Simulation summary

| formula | space group | method | cell volume V (hexagonal axes, Z = 3) [Å³] |
|---|---|---|---|
| EuGd3S4 | R-3m | r²SCAN | 541.0 |